InGaSe2 (space group P4/mmm, No. 123) by RPBE → volume of the conventional unit cell 98.78 Å³, number of formula units Z 1
SrBi6Te (space group P4/mmm, No. 123) by r2SCAN → cell volume 283.8 Å³, number of atoms in the cell 8
Ti3CN2 (space group C2/c, No. 15) by r2SCAN → unit cell volume 233.5 Å³, number of formula units Z 4, volume per atom 9.730 Å³
NaTlAu2Te2 (space group P-3m1, No. 164) by WC → volume of the conventional unit cell (Z = 1) 163.8 Å³, volume per atom 27.31 Å³